Ca$_7$SBr$_{12}$ in R$\bar{3}$, #148
functional: r2SCAN+rVV10
electron band mass: 0.83 m₀